Simulation summary

Compound  Space group  Theory  Result  expt.
rhombohedral ordered Ba0.5Ca0.5Te  R-3m, no. 166  r2SCAN+rVV10 shifted to the HSE06 gap  index of refraction at 589 nm for light polarized perpendicular to the c-axis 2.58; n_c(589 nm) 2.61  -
Nd3RuO7  Amm2  r2SCAN shifted to the HSE06 gap  n_a(589 nm) 2.42; refractive index n_b at 589 nm 2.44; n_c(589 nm) 2.40  -
orthorhombic InSr11Sb9  Iba2, no. 45  r2SCAN+rVV10 shifted to the HSE06 gap  n_a(589 nm) 4.06; refractive index n_b at 589 nm 4.69; n_c(589 nm) 4.03  -
kesterite copper zinc tin sulfide  -  r2SCAN shifted to the HSE06 gap  index of refraction at 589 nm for light polarized perpendicular to the c-axis 3.17; n_c(589 nm) 3.07  refractive index 2.812 (at 619.9 nm, 300 K, spectroscopic ellipsometry), refractive index 2.817 (at 590.4 nm, 300 K, spectroscopic ellipsometry)
monoclinic Al2Ba3As4  C2/c, no. 15  r2SCAN+rVV10 shifted to the HSE06 gap  refractive index at 589 nm normal to the ab plane 3.55; n_a(589 nm) 3.69; refractive index n_b at 589 nm 3.78  -
hexagonal Sr3Na3SbP2  P-62m, no. 189  r2SCAN+rVV10 shifted to the HSE06 gap  index of refraction at 589 nm for light polarized perpendicular to the c-axis 3.23; n_c(589 nm) 3.41  -
monoclinic SnEuF7  P21/c, no. 14  r2SCAN shifted to the HSE06 gap  refractive index at 589 nm at 18° to the c axis 1.42; refractive index n_b at 589 nm 1.43; principal refractive index at 589 nm (10° from a) 1.44  -
monoclinic MnNaICl2  P21/m, no. 11  r2SCAN+U+rVV10 shifted to the HSE06 gap  refractive index n_b at 589 nm 1.72; refractive index at 589 nm at 20° to the c axis 1.74; principal refractive index at 589 nm (36° from a) 1.81  -
triclinic C13H13N5S  P-1, no. 2  r2SCAN+rVV10 shifted to the HSE06 gap  principal refractive index at 589 nm (30° from a) 1.54; principal refractive index at 589 nm (20° from b) 2.00; refractive index at 589 nm normal to the ab plane 2.09  -
orthorhombic MnRb2SiS4  Fddd, no. 70  r2SCAN+rVV10 shifted to the HSE06 gap  n_a(589 nm) 2.05; refractive index n_b at 589 nm 1.93; n_c(589 nm) 1.92  -
CsLiSnBr6  P312  r2SCAN+rVV10 shifted to the HSE06 gap  index of refraction at 589 nm for light polarized perpendicular to the c-axis 1.87; n_c(589 nm) 1.83  -
monoclinic Sn2URb3S6  C2/m, no. 12  r2SCAN+rVV10 shifted to the HSE06 gap  refractive index at 589 nm normal to the ab plane 2.45; principal refractive index at 589 nm (24° from a) 3.18; principal refractive index at 589 nm (24° from b) 3.21  -
monoclinic Sm2NdK3Te6  C2/m, no. 12  r2SCAN+rVV10 shifted to the HSE06 gap  refractive index at 589 nm normal to the ab plane 2.61; refractive index n_b at 589 nm 2.96; n_a(589 nm) 2.96  -
trigonal CrMnNaCl6  P-31c, no. 163  r2SCAN+U shifted to the HSE06 gap  index of refraction at 589 nm for light polarized perpendicular to the c-axis 1.87; n_c(589 nm) 1.84  -
rhombohedral WNiMg2O6  R3, no. 146  r2SCAN+U shifted to the HSE06 gap  index of refraction at 589 nm for light polarized perpendicular to the c-axis 2.16; n_c(589 nm) 2.17  -
YCuO3  Pnma  r2SCAN shifted to the HSE06 gap  n_a(589 nm) 3.41; refractive index n_b at 589 nm 3.70; n_c(589 nm) 3.81  -
Rb2SiS3  C2/m  r2SCAN+rVV10 shifted to the HSE06 gap  refractive index n_b at 589 nm 1.88; principal refractive index at 589 nm (4° from a) 1.97; n(589 nm) nearly ⊥ ab 1.98  -
Ba2Ta2S7  C2/m  r2SCAN+rVV10 shifted to the HSE06 gap  refractive index n_b at 589 nm 2.40; refractive index at 589 nm at 30° to the c axis 2.41; principal refractive index at 589 nm (40° from a) 2.46  -
Rb2Zn(SeO4)2·6H2O  P21/c  r2SCAN shifted to the HSE06 gap  refractive index at 589 nm nearly normal to the bc plane 1.55; refractive index n_b at 589 nm 1.56; refractive index at 589 nm at 6° to the c axis 1.56  -
monoclinic KVO8I2  P21/c, no. 14  r2SCAN shifted to the HSE06 gap  refractive index at 589 nm normal to the bc plane 2.00; refractive index n_b at 589 nm 2.00; n_c(589 nm) 2.07  -
C4H10Cl4MoO2  Cc  r2SCAN+rVV10 shifted to the HSE06 gap  refractive index n_b at 589 nm 1.71; principal refractive index at 589 nm (27° from a) 1.75; refractive index at 589 nm at 26° to the c axis 1.76  -
tetragonal NbTaFeO6  P42nm, no. 102  r2SCAN+U shifted to the HSE06 gap  index of refraction at 589 nm for light polarized perpendicular to the c-axis 2.43; n_c(589 nm) 2.57  -
hexagonal LaTlSe2  P63/mmc, no. 194  r2SCAN+rVV10 shifted to the HSE06 gap  index of refraction at 589 nm for light polarized perpendicular to the c-axis 2.87; n_c(589 nm) 2.90  -
tetragonal GaCo2Ta2Sb  I-42d, no. 122  r2SCAN shifted to the HSE06 gap  index of refraction at 589 nm for light polarized perpendicular to the c-axis 5.72; n_c(589 nm) 5.75  -
tetragonal In2BiS4  P4/nnc, no. 126  r2SCAN+rVV10 shifted to the HSE06 gap  index of refraction at 589 nm for light polarized perpendicular to the c-axis 2.84; n_c(589 nm) 2.89  -
hexagonal PdCaO3  P6322, no. 182  r2SCAN shifted to the HSE06 gap  index of refraction at 589 nm for light polarized perpendicular to the c-axis 2.28; n_c(589 nm) 2.61  -
orthorhombic CrAsO4 (chromium(III) arsenate)  Cmmm, no. 65  r2SCAN+U shifted to the HSE06 gap  n_a(589 nm) 2.17; refractive index n_b at 589 nm 2.06; n_c(589 nm) 2.23  -
SrReO4F  C2/m  r2SCAN shifted to the HSE06 gap  refractive index n_b at 589 nm 1.69; principal refractive index at 589 nm (7° from a) 1.72; n(589 nm) nearly ⊥ ab 1.73  -
KNd(SO4)2  P21/c  r2SCAN shifted to the HSE06 gap  refractive index n_b at 589 nm 1.64; principal refractive index at 589 nm (30° from a) 1.65; refractive index at 589 nm at 33° to the c axis 1.69  -
rhombohedral V2Ba3S8  R-3m, no. 166  r2SCAN+rVV10 shifted to the HSE06 gap  index of refraction at 589 nm for light polarized perpendicular to the c-axis 3.07; n_c(589 nm) 2.93  -
tetragonal TcHg2NaO4  I-4m2, no. 119  r2SCAN+rVV10 shifted to the HSE06 gap  index of refraction at 589 nm for light polarized perpendicular to the c-axis 2.25; n_c(589 nm) 2.33  -
Tl2Ag2ZrSe4  C2/m  r2SCAN+rVV10 shifted to the HSE06 gap  refractive index at 589 nm normal to the ab plane 3.89; refractive index n_b at 589 nm 3.94; n_a(589 nm) 5.13  -